In experiments on OsScB2 (Pnma), the band gap is 0 eV (B2LuRu type, a metal, no gap). According to DFT (PBE), OsScB2 in #62 has a computed energy band gap of 0.0 eV.
At the HSE06 hybrid DFT level, CsSnIO6 in P312 shows a computed energy band gap of 4.2 eV.
At the r2SCAN meta-GGA level, Mo2GaTlO8 in #164 shows a computed energy band gap of 4.4 eV.
According to GW (G0W0@r2SCAN), Cs2AsF5 in #63 has a computed energy band gap of 8.4 eV.
According to HSE06 hybrid DFT, Na2SO4·H2O in #4 has a computed energy band gap of 6.4 eV.
According to HSE06 hybrid DFT, Na3AlB2O6 in #164 has a computed energy band gap of 4.6 eV.
At the r2SCAN+U level, SrFe2O4 in P6322 shows a computed energy band gap of 3.3 eV.
Measurements on unstrained KF (Fm-3m) find a band gap of 10.8 eV. According to DFT (PBEsol), KF (potassium fluoride) in #225 (+1.5% biaxial strain in the (001) plane) has a computed energy band gap of 6.0 eV.
According to optB88-vdW, Li3CsF4 in #221 has a computed energy band gap of 3.5 eV.
At the DFT (PBE) level, zinc-blende FeN in F-43m shows a computed energy band gap of 0.0 eV.
According to HSE06 hybrid DFT, TlBI4 in #141 has a computed energy band gap of 3.4 eV.
At the r2SCAN+rVV10 level, MgCdGe2P4 in I-4 shows a computed energy band gap of 1.7 eV.
At the revTPSS level, Zr2PbBaO6 in #6 shows a computed energy band gap of 3.4 eV.
According to PBE0@PBE, CdMgSe2 in #166 (on the lattice of MgZnSe2) has a computed energy band gap of 2.2 eV.
In the lab, Tl2GeS3 (P-1) shows a band gap of 2.3 eV. At the HSE06 hybrid DFT level, Tl2GeS3 in #2 shows a computed energy band gap of 2.2 eV.
According to DFT (PBE), V5Li2F12 in #148 has a computed energy band gap of 1.4 eV.